DFT results

Task: estimate the r²SCAN with HSE06 band edges result for a titanium vacancy in Ti2Ir2BiAs [Pm, monoclinic] (Wyckoff site 1b, x = 0.61, y = 0.5, z = 0.88) (remark: further charges may be stable).
Answer: ZPL position for electron capture by a center of charge -3 0.68 eV, dFC (electron capture, initial charge state -3) 0.07 eV, luminescence band maximum for radiative capture of an electron by the defect with charge -3 0.61 eV and FWHM at 300 K of the luminescence from electron capture by a centre of charge -3 0.14 eV

Task: estimate the r²SCAN with HSE06 band edges result for a substitutional copper impurity at the zinc site in 2H-zinc(II) sulfide (remark: further charges may be stable).
Answer: ZPL position for electron capture by a center of charge 0 1.94 eV, dFC (electron capture, initial charge state 0) 0.23 eV, avg. phonon energy (e⁻ capture at q = 0) 29 meV, S (Huang–Rhys, lower bound) for e⁻ capture at q = 0 8.0, classical electron capture barrier ΔEb (initial charge 0) 3.16 eV and luminescence band maximum for radiative capture of an electron by the defect with charge 0 1.71 eV

Task: estimate the r²SCAN with HSE06 band edges result for S vacancy in Zn4SeS3 [P-43m].
Answer: ZPL position for electron capture by a center of charge +1 1.87 eV, dFC (electron capture, initial charge state +1) 1.16 eV, avg. phonon energy (e⁻ capture at q = +1) 16 meV, S (Huang–Rhys, lower bound) for e⁻ capture at q = +1 73.1, classical electron capture barrier ΔEb (initial charge +1) 0.11 eV and luminescence band maximum for radiative capture of an electron by the defect with charge +1 0.71 eV

Task: estimate the DFT-HSE06 result for a substitutional phosphorus impurity at the silicon site in wurtzite-stannite Cu2MgSiSe4.
Answer: 0–0 transition energy for hole capture starting from charge state 0 1.16 eV, relaxation energy E_rel (hole capture, initial charge 0) 0.35 eV, ⟨ħω⟩ (h⁺ capture, initial q = 0) 25 meV, Huang–Rhys factor (lower bound) for hole capture in the 0 charge state 14.2, classical activation barrier to radiationless hole capture at a centre of charge 0 0.48 eV and emission peak energy for radiative hole capture in charge state 0 0.81 eV

Task: estimate the r²SCAN with HSE06 band edges result for Y on Ga's site in Sr6Y2Ga4O15 [C2] (site 4c at 0.01 0.51 0.23).
Answer: ZPL position for electron capture by a center of charge +1 3.82 eV, dFC (electron capture, initial charge state +1) 1.48 eV, avg. phonon energy (e⁻ capture at q = +1) 52 meV, S (Huang–Rhys, lower bound) for e⁻ capture at q = +1 28.5, classical electron capture barrier ΔEb (initial charge +1) 0.93 eV and luminescence band maximum for radiative capture of an electron by the defect with charge +1 2.34 eV

Task: estimate the r²SCAN+rVV10 with HSE06 band edges result for a native tellurium interstitial in ordered Hg0.5Cd0.5Te [Pmn21, orthorhombic] (remark: further charges may be stable).
Answer: ZPL position for electron capture by a center of charge +2 0.52 eV, dFC (electron capture, initial charge state +2) 0.70 eV, avg. phonon energy (e⁻ capture at q = +2) 10 meV, S (Huang–Rhys, lower bound) for e⁻ capture at q = +2 70.7 and classical electron capture barrier ΔEb (initial charge +2) 0.01 eV

Q: What does r²SCAN+rVV10 with HSE06 band edges give for O vacancy in C10H12CdN4O4 [P-1] (site 2i at 0.13 0.29 0.89)?
A: The ZPL position for electron capture by a center of charge +2 is 2.85 eV, the dFC (electron capture, initial charge state +2) is 0.82 eV, the avg. phonon energy (e⁻ capture at q = +2) is 119 meV, the classical electron capture barrier ΔEb (initial charge +2) is 1.25 eV, the luminescence band maximum for radiative capture of an electron by the defect with charge +2 is 2.03 eV and the FWHM at 300 K of the luminescence from electron capture by a centre of charge +2 is 0.74 eV.

Q: What does r²SCAN+rVV10 with HSE06 band edges give for a substitutional carbon impurity at the arsenic site in Ba2MgAs2 [Cmc21, orthorhombic] (site at 0 0.17 0.71, multiplicity 4, Wyckoff letter a)?
A: The 0–0 transition energy for hole capture starting from charge state -1 is 0.87 eV, the relaxation energy E_rel (hole capture, initial charge -1) is 0.41 eV, the ⟨ħω⟩ (h⁺ capture, initial q = -1) is 21 meV, the Huang–Rhys factor (lower bound) for hole capture in the -1 charge state is 19.5, the classical activation barrier to radiationless hole capture at a centre of charge -1 is 0.12 eV and the emission peak energy for radiative hole capture in charge state -1 is 0.45 eV.